r2SCAN run on Zn5PdZr6 in Immm finished: B_0 = 117 GPa
r²SCAN+rVV10 run on V2O5 in P1 finished: B_0 = 44 GPa [lab value: V2O5 (Pmmn): bulk modulus 50 GPa]
PBEsol run on Sc2C3N6 in C2/m finished: B_0 = 125 GPa
r²SCAN+rVV10 run on ordered ZnTe0.8Se0.2 in Imm2 finished: B_0 = 55 GPa
r2SCAN run on AlPt4Sc2La in R-3m finished: B_0 = 108 GPa
r2SCAN run on Cr2CdS4 thiospinel finished: B_0 = 89 GPa
r2SCAN run on Rh5La2B4 in Fmmm finished: B_0 = 186 GPa
MACE-MPA-0 (machine-learned potential) run on VAg3 in I4/mmm (remark: not the ground state) finished: B_0 = 86 GPa
r²SCAN+rVV10 run on Mn15Sr8LiSb16 in Cm finished: B_0 = 45 GPa
r²SCAN+U run on FeBa2F6 in Cmce finished: B_0 = 59 GPa
r2SCAN run on UK2O4 in I4/mmm finished: B_0 = 67 GPa
r2SCAN run on In6Ag6La in Immm finished: B_0 = 78 GPa
r2SCAN run on CrWV in I4mm finished: B_0 = 264 GPa
r2SCAN run on Sn3AuP2 in I4/mmm finished: B_0 = 81 GPa
r2SCAN run on AgHg2AlTe4 in I-42m finished: B_0 = 43 GPa
r2SCAN run on PdSi3P2 in P1 finished: B_0 = 116 GPa